Simulation summary

## AgPt₂Y (space group I4/mmm, No. 139)
DFT-r2SCAN results
energy above the convex hull: 96 meV atom⁻¹
energy of cohesion: 5.40 eV atom⁻¹
DOS at the Fermi level: 0.28 per eV per atom
Sommerfeld parameter γ from the bare DOS at EF: 2.68 mJ/(mol K²)
volumetric mass density: 13.45 g cm⁻³
ΔHf (incl. SOC): -0.778 eV atom⁻¹

## ZrScS₃ (space group P2₁/m, No. 11)
DFT-r2SCAN results
energy above the convex hull: 70 meV atom⁻¹
energy of cohesion: 5.68 eV atom⁻¹
DOS at the Fermi level: 0.58 per eV per atom
Sommerfeld parameter γ from the bare DOS at EF: 6.80 mJ/(mol K²)
volumetric mass density: 3.61 g cm⁻³

## La6In5Ga (space group Cmmm)
DFT-r2SCAN results
energy above the convex hull: 35 meV atom⁻¹
energy of cohesion: 3.83 eV atom⁻¹
DOS at the Fermi level: 0.44 per eV per atom
Sommerfeld parameter γ from the bare DOS at EF: 12.4 mJ/(mol K²)
volumetric mass density: 6.74 g cm⁻³

## RhRuPuLi (space group F4̄3m, No. 216)
DFT-r2SCAN results
energy above the convex hull: 52 meV atom⁻¹
energy of cohesion: 4.42 eV atom⁻¹
DOS at the Fermi level: 0.86 per eV per atom
Sommerfeld parameter γ from the bare DOS at EF: 8.16 mJ/(mol K²)
volumetric mass density: 12.04 g cm⁻³
ΔHf (incl. SOC): -0.328 eV atom⁻¹

## Ag₂ScSb (space group P4/mmm, No. 123)
DFT-r2SCAN results
energy above the convex hull: 165 meV atom⁻¹
energy of cohesion: 3.47 eV atom⁻¹
DOS at the Fermi level: 0.28 per eV per atom
Sommerfeld parameter γ from the bare DOS at EF: 2.64 mJ/(mol K²)
volumetric mass density: 7.83 g cm⁻³
ΔHf (incl. SOC): -0.394 eV atom⁻¹

## Pt₃LaBa₄O₁₂ (space group C2/m, No. 12)
DFT-r2SCAN results
energy above the convex hull: 6 meV atom⁻¹
energy of cohesion: 5.23 eV atom⁻¹
DOS at the Fermi level: 0.41 per eV per atom
Sommerfeld parameter γ from the bare DOS at EF: 19.6 mJ/(mol K²)
volumetric mass density: 7.74 g cm⁻³
ΔHf (incl. SOC): -2.094 eV atom⁻¹

## Mn₂ZrBC (space group Cmcm, No. 63)
DFT-r2SCAN results
energy above the convex hull: 122 meV atom⁻¹
energy of cohesion: 5.66 eV atom⁻¹
DOS at the Fermi level: 0.42 per eV per atom
Sommerfeld parameter γ from the bare DOS at EF: 4.95 mJ/(mol K²)
volumetric mass density: 6.69 g cm⁻³

## IrSr₂Ge (space group Amm2, No. 38)
DFT-r2SCAN results
energy above the convex hull: 51 meV atom⁻¹
energy of cohesion: 4.19 eV atom⁻¹
DOS at the Fermi level: 0.48 per eV per atom
Sommerfeld parameter γ from the bare DOS at EF: 4.48 mJ/(mol K²)
volumetric mass density: 6.50 g cm⁻³
ΔHf (incl. SOC): -0.529 eV atom⁻¹

## Pt₃Ni₂La (space group P6/mmm, No. 191)
DFT-r2SCAN results
energy above the convex hull: 0.0 meV atom⁻¹
energy of cohesion: 5.76 eV atom⁻¹
DOS at the Fermi level: 0.76 per eV per atom
Sommerfeld parameter γ from the bare DOS at EF: 10.74 mJ/(mol K²)
volumetric mass density: 13.84 g cm⁻³
ΔHf (incl. SOC): -0.704 eV atom⁻¹

## NiPdIn2 (space group P4/mmm)
DFT-r2SCAN results
energy above the convex hull: 67 meV atom⁻¹
energy of cohesion: 3.72 eV atom⁻¹
DOS at the Fermi level: 0.36 per eV per atom
Sommerfeld parameter γ from the bare DOS at EF: 3.44 mJ/(mol K²)
volumetric mass density: 10.07 g cm⁻³

## La2Ag5Zn5 (space group Pmmm)
DFT-r2SCAN results
energy above the convex hull: 4 meV atom⁻¹
energy of cohesion: 2.74 eV atom⁻¹
DOS at the Fermi level: 0.50 per eV per atom
Sommerfeld parameter γ from the bare DOS at EF: 14.2 mJ/(mol K²)
volumetric mass density: 8.11 g cm⁻³

## Ti₂CrAl₂CuS₈ (space group Cm, No. 8)
DFT-r2SCAN results
energy above the convex hull: 28 meV atom⁻¹
energy of cohesion: 4.66 eV atom⁻¹
DOS at the Fermi level: 0.06 per eV per atom
Sommerfeld parameter γ from the bare DOS at EF: 2.0 mJ/(mol K²)
volumetric mass density: 3.45 g cm⁻³

## SrNi2Ga2 (space group I4/mmm)
DFT-r2SCAN results
energy above the convex hull: 49 meV atom⁻¹
energy of cohesion: 3.75 eV atom⁻¹
DOS at the Fermi level: 0.68 per eV per atom
Sommerfeld parameter γ from the bare DOS at EF: 8.05 mJ/(mol K²)
volumetric mass density: 6.30 g cm⁻³

## Pt₉RuMn₂ (space group P4/mmm, No. 123)
DFT-r2SCAN results
energy above the convex hull: 24 meV atom⁻¹
energy of cohesion: 5.66 eV atom⁻¹
DOS at the Fermi level: 0.67 per eV per atom
Sommerfeld parameter γ from the bare DOS at EF: 19.0 mJ/(mol K²)
volumetric mass density: 18.05 g cm⁻³
ΔHf (incl. SOC): -0.315 eV atom⁻¹

## TiTa (space group P4/nmm)
DFT-r2SCAN results
energy above the convex hull: 76 meV atom⁻¹
energy of cohesion: 6.25 eV atom⁻¹
DOS at the Fermi level: 1.25 per eV per atom
Sommerfeld parameter γ from the bare DOS at EF: 5.88 mJ/(mol K²)
volumetric mass density: 10.66 g cm⁻³
ΔHf (incl. SOC): 0.067 eV atom⁻¹

## Zn₂Ag₄Y₃ (space group C2/m, No. 12)
DFT-r2SCAN results
energy above the convex hull: 44 meV atom⁻¹
energy of cohesion: 3.29 eV atom⁻¹
DOS at the Fermi level: 0.64 per eV per atom
Sommerfeld parameter γ from the bare DOS at EF: 13.59 mJ/(mol K²)
volumetric mass density: 7.21 g cm⁻³